Computed values

crystal  method  remark  result
Zr$_{5}$Te$_{4}$(100) (I4/m) on a CdSe(110) (F-43m) substrate  r2SCAN+rVV10  this method failed a lab check: work of separation  ideal work of separation (W$_{sep}$) 0.281 J/m^2
Mo(110) (Im-3m) on a Zn$_{3}$P$_{2}$(100) (P4$_{2}$/nmc) substrate, fit 2  r2SCAN+rVV10  this method failed a lab check: work of separation  ideal work of separation (W$_{sep}$) 3.30 J/m^2
HgF$_{2}$(111) (Fm-3m) on a GaAs(111)A (F-43m) substrate, fit 3  r2SCAN+rVV10  -  ideal work of separation (W$_{sep}$) 2.24 J/m^2; closest atomic contact across the interface 1.80 Å; dipole-induced potential shift at the interface 1.35 eV
RuAl$_{2}$(111) (Fddd) on a MoSe$_{2}$(0001) (P6$_{3}$/mmc) substrate  r2SCAN+rVV10  -  ideal work of separation (W$_{sep}$) 0.711 J/m^2; closest atomic contact across the interface 2.49 Å; dipole-induced potential shift at the interface -0.145 eV
PbBrF(001) (P4/nmm) on a Si(110) (Fd-3m) substrate, fit 2  r2SCAN+rVV10  -  ideal work of separation (W$_{sep}$) 0.464 J/m^2; closest atomic contact across the interface 2.36 Å; dipole-induced potential shift at the interface -0.0993 eV
BaS$_{3}$(101) (P-42$_{1}$m) on a BaO$_{2}$H$_{2}$(001) (P2$_{1}$/c) substrate  r2SCAN+rVV10  -  ideal work of separation (W$_{sep}$) 0.767 J/m^2; closest atomic contact across the interface 2.41 Å
Sb$_{2}$Te(0001) (P-3m1) on a SrMg$_{2}$As$_{2}$(0001) (P-3m1) substrate  r2SCAN+rVV10  this method failed a lab check: work of separation  ideal work of separation (W$_{sep}$) 0.575 J/m^2
NbIr$_{3}$(110) (Pm-3m) on a Sb(0001) (R-3m) substrate  r2SCAN+rVV10  -  ideal work of separation (W$_{sep}$) 3.26 J/m^2; closest atomic contact across the interface 2.68 Å; ΔΦ (NbIr$_{3}$ relative to Sb) 0.439 eV
Pt(111) on Bi2O3(−101) (bismite structure)  r2SCAN+rVV10  this method failed a lab check: a work of adhesion's change between two substrates  separation work 1.18 J/m^2; W$_{adh}$ (upper limit 2 × metal surface energy) 1.18 J/m^2; Young–Dupré contact angle 116 deg
CaO$_{2}$(001) (I4/mmm) on a PbTi$_{3}$O$_{7}$(001) (P2$_{1}$/m) substrate  r2SCAN+rVV10  -  ideal work of separation (W$_{sep}$) 0.91 J/m^2; closest atomic contact across the interface 1.93 Å; dipole-induced potential shift at the interface -0.88 eV
Pt(111) on a N-terminated Ta$_{2}$N(11−21) substrate  r2SCAN+rVV10  this method failed its lab check  separation work 3.14 J/m^2; W$_{adh}$ (upper limit 2 × metal surface energy) 3.14 J/m^2; Young–Dupré contact angle 60 deg
CaZnF$_{4}$(101) (I4$_{1}$/a) on a FeAs$_{2}$(001) (Pnnm) substrate  r2SCAN+rVV10  -  ideal work of separation (W$_{sep}$) 0.832 J/m^2; closest atomic contact across the interface 1.96 Å; dipole-induced potential shift at the interface 0.556 eV
BP(110) (F-43m) on a Rb$_{3}$AuO(110) (Pm-3m) substrate  r2SCAN+rVV10  -  ideal work of separation (W$_{sep}$) 0.517 J/m^2; closest atomic contact across the interface 3.42 Å
ZnSe(110) (F-43m) on a ZnS(110) (F-43m) substrate  r2SCAN+rVV10  -  ideal work of separation (W$_{sep}$) 1.25 J/m^2; closest atomic contact across the interface 2.31 Å; dipole-induced potential shift at the interface 0.0470 eV
ScNiSb(100) (F-43m) on a SnO(001) (P4/nmm) substrate  r2SCAN+rVV10  -  ideal work of separation (W$_{sep}$) 0.98 J/m^2; closest atomic contact across the interface 2.52 Å; dipole-induced potential shift at the interface -0.11 eV
Ta$_{2}$Se$_{3}$(10-1) (P2$_{1}$/m) on a Pr$_{2}$O$_{2}$Se(0001) (P-3m1) substrate  r2SCAN+rVV10  this method failed a lab check: work of separation  ideal work of separation (W$_{sep}$) 0.803 J/m^2
Ga$_{2}$O$_{3}$(0001) (R-3c) on a GaSb(111)A (F-43m) substrate  r2SCAN+rVV10  -  ideal work of separation (W$_{sep}$) 0.832 J/m^2; closest atomic contact across the interface 2.08 Å; dipole-induced potential shift at the interface -0.375 eV
I-42d CuBS2(110) on R-3c ZnCO3(10-14)  r2SCAN+rVV10  -  ideal work of separation (W$_{sep}$) 0.666 J/m^2; closest atomic contact across the interface 1.44 Å; dipole-induced potential shift at the interface 0.123 eV
Pm-3m NdB6(111) on Pnma PtSi(011)  r2SCAN+rVV10  -  ideal work of separation (W$_{sep}$) 1.89 J/m^2; closest atomic contact across the interface 1.98 Å; ΔΦ (NdB$_{6}$ relative to PtSi) -0.876 eV
InGaSb$_{2}$(001) (P-4m2) [zincblende (100)] on a BaTiO$_{3}$(100) (P4mm) substrate  r2SCAN+rVV10  -  ideal work of separation (W$_{sep}$) 0.71 J/m^2; closest atomic contact across the interface 2.24 Å; dipole-induced potential shift at the interface 0.28 eV
GeTe(111) (Fm-3m) on a BiF$_{3}$(100) (Pnma) substrate  r2SCAN+rVV10  -  ideal work of separation (W$_{sep}$) 0.48 J/m^2; closest atomic contact across the interface 2.21 Å; dipole-induced potential shift at the interface 0.63 eV
NbN(10-11) (P-6m2) on a Bi$_{2}$Te$_{3}$(0001) (R-3m) substrate  r2SCAN+rVV10  this method failed a lab check: work of separation  ideal work of separation (W$_{sep}$) 1.80 J/m^2
R3m Sb2TeSe2(0001) on Fm-3m GeTe(111)  r2SCAN+rVV10  -  ideal work of separation (W$_{sep}$) 0.45 J/m^2; closest atomic contact across the interface 3.21 Å
Nd$_{2}$O$_{2}$S(0001) (P-3m1) on a CuGaSe$_{2}$(101) (I-42d) substrate  r2SCAN+rVV10  -  ideal work of separation (W$_{sep}$) 0.488 J/m^2; closest atomic contact across the interface 1.93 Å
Rb$_{2}$Se$_{3}$(110) (Cmc2$_{1}$) on an AgScO$_{2}$(01-12) (R-3m) substrate  r2SCAN+rVV10  -  ideal work of separation (W$_{sep}$) 0.492 J/m^2; closest atomic contact across the interface 2.72 Å; dipole-induced potential shift at the interface -0.826 eV
CuGaS$_{2}$(103) (I-42d) on a CuBSe$_{2}$(103) (I-42d) substrate  r2SCAN+rVV10  -  ideal work of adhesion 1.71 J/m^2; minimum atom–atom separation across the interface 1.93 Å; dipole-induced energy shift at the interface 0.48 eV
P-4m2 CdZnTe2(100) [zincblende (110)] on Fm-3m K2O(110)  r2SCAN+rVV10  -  ideal work of separation (W$_{sep}$) 1.12 J/m^2; closest atomic contact across the interface 1.88 Å; dipole-induced potential shift at the interface 3.25 eV
CoPt(100) (P4/mmm) on an Al$_{2}$O$_{3}$(100) (C2/m) substrate  r2SCAN+rVV10  this method failed a lab check: work of separation  ideal work of separation (W$_{sep}$) 0.76 J/m^2
RuAl(110) on Mo2C(110) (ζ-Fe2N structure)  r2SCAN+rVV10  -  separation work 4.32 J/m^2; W$_{adh}$ (upper limit 2 × metal surface energy) 4.32 J/m^2; Young–Dupré contact angle 53 deg; interfacial spacing d 1.88 Å
MnGa(110) (P4/mmm) on a Sm$_{2}$O$_{2}$S(01-11) (P-3m1) substrate  r2SCAN+rVV10  this method failed a lab check: work of separation  ideal work of separation (W$_{sep}$) 1.14 J/m^2
Fm-3m TiC(100) on Pnma Ca2Si(100)  r2SCAN+rVV10  this method failed a lab check: work of separation  ideal work of separation (W$_{sep}$) 1.01 J/m^2
Sb(0001) on a TeO$_{2}$(101) substrate  r2SCAN+rVV10  this method failed its lab check  separation work 0.23 J/m^2; W$_{adh}$ (upper limit 2 × metal surface energy) 0.23 J/m^2; Young–Dupré contact angle 103 deg